Compound  Theory  Remark  n at 1550 nm
glassy silicon-tellurium (33 at.% Si and 67 at.% Te)  r2SCAN with HSE06's shift  a learned potential made the glass  2.893
amorphous Sb42Ge18S23Te17  r2SCAN with HSE06's shift  a learned potential made the glass  4.629
glassy arsenic-selenium (18 at.% As and 82 at.% Se)  r2SCAN with HSE06's shift  a learned potential made the glass  2.731
amorphous Ge30As21Te27S22  r2SCAN with HSE06's shift  a learned potential made the glass  3.470
glassy silicon-selenium (9 at.% Si and 91 at.% Se)  r2SCAN with HSE06's shift  a learned potential made the glass  2.553
glassy germanium-antimony-tellurium (27 at.% Ge, 40 at.% Sb and 33 at.% Te)  r2SCAN with HSE06's shift  a learned potential made the glass  5.516
glassy arsenic-antimony-tellurium-selenium (42 at.% As, 17 at.% Sb, 12 at.% Te and 29 at.% Se)  r2SCAN with HSE06's shift  a learned potential made the glass  3.616
glassy antimony-tellurium-sulfur (16 at.% Sb, 57 at.% Te and 27 at.% S)  r2SCAN with HSE06's shift  a learned potential made the glass  4.134
glassy germanium-antimony-tellurium (18 at.% Ge, 27 at.% Sb and 55 at.% Te)  r2SCAN with HSE06's shift  a learned potential made the glass  5.083
glassy germanium-arsenic-selenium (14 at.% Ge, 8 at.% As and 78 at.% Se)  r2SCAN with HSE06's shift  a learned potential made the glass  2.563
glassy germanium-silicon-tellurium (28 at.% Ge, 8 at.% Si and 64 at.% Te)  r2SCAN with HSE06's shift  a learned potential made the glass  3.980
glassy germanium-tellurium-selenium (23 at.% Ge, 60 at.% Te and 17 at.% Se)  r2SCAN with HSE06's shift  a learned potential made the glass  3.881
glassy gallium-silicon-tellurium (14 at.% Ga, 6 at.% Si and 80 at.% Te)  r2SCAN with HSE06's shift  a learned potential made the glass  4.232